Tl2MnAuBr6 in P1 by r²SCAN+U+rVV10 → net magnetization 0.40 Bohr magnetons per atom
Y2Fe3Al9 in Cmcm by r²SCAN → net magnetization 0.00 Bohr magnetons per atom
SrCoGe2O6 in C2/c by PBEsol → net magnetization 0.30 Bohr magnetons per atom
AgNi2IO6 in R3 by r²SCAN (remark: not the ground state) → net magnetization 0.40 Bohr magnetons per atom